[r²SCAN, of the electrons alone, at long wavelengths] Ho3ScO6 in R-3: optical index n = 1.967, birefringence = 0.020
[r²SCAN, of the electrons alone, at long wavelengths] Na2SrTa2O7 in I4/mmm: optical index n = 1.964, birefringence = 0.116
[r²SCAN, of the electrons alone, at long wavelengths] BaTi2SnO6 in R3m: optical index n = 2.459, birefringence = 0.247
[r²SCAN, of the electrons alone, at long wavelengths] BaTiO3 in I4cm: optical index n = 2.317, birefringence = 0.099; vs lab value: BaTiO3 (P4mm): refractive index = 2.39 (single crystal, wavelength not explicitly stated), size of the birefringence = 0.07 (single crystal)
[r²SCAN, of the electrons alone, at long wavelengths] anhydrite (CaSO4): optical index n = 1.609, birefringence = 0.057; vs lab value: refractive index = 1.569 (anhydrite, at 589 nm), size of the birefringence = 0.044 (anhydrite, at 589 nm)
[r²SCAN, of the electrons alone] β-GaO(OH) in Pmn2_1: optical index n = 1.909, birefringence = 0.014; vs lab value: GaO(OH) (orthorhombic, Pnma): refractive index = 1.84
[r²SCAN, of the electrons alone, at long wavelengths] Sr5(AsO4)3Cl in P63/m: optical index n = 1.726, birefringence = 0.001
[r²SCAN, of the electrons alone, at long wavelengths] cubic elpasolite Rb2NaLuF6: optical index n = 1.440, birefringence = 0.000
[r²SCAN, of the electrons alone, at long wavelengths] KScTe2 in R-3m: optical index n = 2.649, birefringence = 0.600
[r²SCAN, of the electrons alone, at long wavelengths] NaLi3(SO4)2 in P-3: optical index n = 1.547, birefringence = 0.001
[r²SCAN, of the electrons alone, at long wavelengths] Ca(SCN)2 in P-4m2: optical index n = 1.826, birefringence = 0.444
[r²SCAN, of the electrons alone] MoSI in F-43m: optical index n = 2.916, birefringence = 0.000